1. orthorhombic BiSr2O4 [Pbam, #55]: DFT (r2SCAN) unscreened Drude plasma energy 1.74 eV, minimum unscreened ħω_p over polarizations 1.20 eV, lowest plasmon energy 1.12 eV, onset of interband transitions 2.27 eV, photon-energy span of the clear window above the plasmon 1.16 eV, solar-weighted absorptance of an optically thick sample 83 %
2. L12 AlCu3 [Pm-3m]: optB88-vdW softest optical mode frequency at q = 0 (negative if unstable) 150.8 cm-1
3. monoclinic SnThCs2S4 [P2/m, #10]: DFT (PBEsol) softest optical mode frequency at q = 0 (negative if unstable) 37.37 cm-1, orientationally averaged electronic relative permittivity ε_r,∞ 6.184, mean long-wavelength refractive index 2.487
4. orthorhombic WPuCsO6 [Imma, #74]: hybrid DFT (HSE06) computed bandgap 2.34 eV
5. Sr5Mn4O10(CO3) [Pm]: r2SCAN+U formation energy relative to the convex hull 8 meV/atom, D_calc 4.96 g cm⁻³
6. trigonal OsAgKBr6 [P312, #149]: r2SCAN+rVV10 n-type DOS effective mass 2.3 mₑ, effective density of states in the conduction band at 300 K 8.8e+19 cm^-3, spacing of the two lowest conduction bands in the spin channel of the CBM 0.11 eV, hole eff. mass 4.2 mₑ, effective hole mass for density of states calculations 5.6 mₑ, valence band effective density of states N_v at 300 K 3.3e+20 cm^-3
7. BaTiF6 [R-3m], Y on Ba's site: hybrid DFT (HSE06) (remark: further charges may be stable) (0/+) donor level above the valence band 5.35 eV, (0/+) donor level below the conduction band 1.36 eV
8. orthorhombic Sn6NiDy2 [Cmmm, #65]: DFT (r2SCAN) density of states at the Fermi energy 0.32 per eV per atom
9. Pu3Br3F5 [P-62m]: r2SCAN+U net magnetic moment μ 1.45 Bohr magnetons per atom
10. monoclinic HgPbBeSe3 [Cm, #8]: hybrid DFT (HSE06) atomic volume 27.1 Å3/atom
11. Cs4CdU3O12 [Im-3m]: DFT (r2SCAN) atomic volume 17.0 Å3/atom
12. Ti3PtN [Imma]: DFT (r2SCAN) imaginary part of the dielectric constant due to interband transitions at 3 eV 16, imaginary part of the dielectric constant due to interband transitions at 5 eV 10
13. hexagonal AuK5As2 [P6_3/mmc, #194], conduction electrons: r2SCAN with spin–orbit coupling (remark: The undoped crystal's own electrons and holes change the coefficient by 10 μV/K or more up to 10¹⁸ per cm³ at 900 K, and the second set's often at heavier doping and lower temperature too. Those values hang on the gap, and on giving electrons and holes the same relaxation time. r2SCAN usually makes a gap too narrow. HSE06 gives these bands a gap of 1.00 eV) absolute Seebeck coefficient S(T = 600 K) at doping level N = 1e+18 cm⁻³ -427 μV/K, absolute Seebeck coefficient S(T = 600 K) at doping level N = 1e+19 cm⁻³ -237 μV/K, absolute Seebeck coefficient S(T = 600 K) at doping level N = 1e+20 cm⁻³ -92 μV/K
14. tetragonal Ag4Au [I4/m, #87], at 5 GPa: EAM (force field) (remark: without LO-TO splitting) highest Γ-point phonon frequency 178 cm-1
15. chalcostibite copper antimony disulfide [Pnma, #62], H interstitial (H_i), in the growth that favours it most: r2SCAN+rVV10 with HSE06 band edges formation energy in the +1 charge state with the Fermi level at the valence band maximum 0.66 eV, formation energy in the 0 charge state with the Fermi level at the valence band maximum 2.04 eV, formation energy in the -1 charge state with the Fermi level at the valence band maximum 2.78 eV
16. La2Pd3AgSb4 [P-4m2]: DFT (r2SCAN) imaginary part of the dielectric constant due to interband transitions at 0.5 eV 61, imaginary part of the dielectric constant due to interband transitions at 0.75 eV 35, imaginary part of the dielectric constant due to interband transitions at 1 eV 23, imaginary part of the dielectric constant due to interband transitions at 1.25 eV 16, imaginary part of the dielectric constant due to interband transitions at 1.5 eV 15, imaginary part of the dielectric constant due to interband transitions at 2 eV 19
17. tetragonal In3PAs2 [I-4m2, #119]: GFN1-xTB (tight binding) elastic constant C44 21.49 GPa, polycrystalline Poisson's ratio ν (Hill average) 0.366, estimated Vickers hardness (empirical correlation) 2.548 GPa, polycrystalline P-wave velocity 3.887 km s⁻¹, aggregate shear-wave velocity V_S 1.788 km s⁻¹, θ_D^el 198.6 K
18. Hf2WGa2 [P4/mbm]: DFT (r2SCAN) reflectance dip wavelength 650 nm, reflectivity at the dip wavelength 37 %
19. CaAl2Si2-type Cd2BaAs2: r2SCAN+rVV10 and r2SCAN Fröhlich coupling constant α for holes 0.482, hole-polaron binding energy E_b 11 meV, hole polaron effective mass 0.32 mₑ, average LO phonon energy 23 meV
20. Ba2MnScS5 [Cmc21]: r2SCAN+rVV10 n-type DOS effective mass 3.9 mₑ, effective density of states in the conduction band at 300 K 2e+20 cm^-3, spacing of the two lowest conduction bands in the spin channel of the CBM 0.05 eV, hole eff. mass 4.7 mₑ, effective hole mass for density of states calculations 5.4 mₑ, valence band effective density of states N_v at 300 K 3.1e+20 cm^-3
21. cubic GaCo2Nb [Fm-3m, #225]: SCAN E_f -0.42 eV atom⁻¹
22. MnF2(110)/SbI3(10-11) heterojunction: r2SCAN+rVV10 with HSE06 band edges valence band discontinuity ΔE_v (positive if higher in MnF2) -0.751 eV, conduction band discontinuity ΔE_c (positive if higher in MnF2) 1.88 eV
23. tetragonal Al2ZnCr [I-4m2, #119]: DFT (r2SCAN) imaginary part of the dielectric constant due to interband transitions at 3 eV 17, imaginary part of the dielectric constant due to interband transitions at 5 eV 11
24. CaCuVO4(OH) [P212121], temperature: 300: Boltzmann equation in r2SCAN (remark: without scattering by spins) mean phonon thermal conductivity at 300 K calculated with the r2SCAN functional 2.23 W/(m K), smallest principal value of the lattice thermal conductivity tensor at 300 K from the Boltzmann transport equation with r²SCAN 1.66 W/(m K), lattice thermal conductivity anisotropy ratio κ_max/κ_min at 300 K (BTE, r2SCAN) 1.66
25. orthorhombic TiAgCuFr2Se4 [C222, #21], on the lattice of Fr2CuAgTiTe4: hybrid DFT (HSE06) (remark: without LO-TO splitting) highest Γ-point phonon frequency 323 cm-1
26. Ca3Mn3N5 [P-1]: DFT (r2SCAN) n-type DOS effective mass 4.4 mₑ, effective density of states in the conduction band at 300 K 2.3e+20 cm^-3, spacing of the two lowest conduction bands in the spin channel of the CBM 0.06 eV, hole eff. mass 4.4 mₑ, effective hole mass for density of states calculations 4.5 mₑ, valence band effective density of states N_v at 300 K 2.4e+20 cm^-3
27. hexagonal PtMgSm [P-62m, #189], Mg/Sm site exchange, charge: 0: DFT (r2SCAN) ΔE for site exchange of a nearby atom pair 1.01 eV
28. triclinic La2Te4SO14 [P-1, #2]: hybrid DFT (HSE06) computed minimum direct band gap 4.83 eV, computed band gap with SOC 4.70 eV, computed lowest direct bandgap including spin-orbit interaction 4.76 eV
29. P21/m HfSe3(001) on F-43m InSb(110): r2SCAN+rVV10 with HSE06 band edges valence band discontinuity ΔE_v (positive if higher in HfSe3) -0.0729 eV, conduction band discontinuity ΔE_c (positive if higher in HfSe3) 0.665 eV
30. hexagonal BeKAs [P6_3/mmc, #194]: r2SCAN+rVV10 atomic volume 22.3 Å3/atom
31. tetragonal PdCo4Fe5 (110) [P4/m, #83], 9.0 Å film: PBEsol+DMFT largest screened d-shell local moment in the paramagnetic phase 2.876 Bohr magnetons, max. instantaneous d moment 2.968 Bohr magnetons
32. InAlAs2(001) covered by Ag: r2SCAN with HSE06 band edges (remark: this method failed a lab check: a barrier's change between two contacts on one III–V crystal; this method failed a lab check: a barrier's change between two nitrides or other such compounds on Si or Ge) barrier height Φ_Bn 0.62 eV, barrier height Φ_Bp 0.74 eV